We ran r2SCAN+U on ErFeO3 orthoferrite and found that its NN Fe–O separation is 2.00 Å and its NN Er–O separation is 2.20 Å.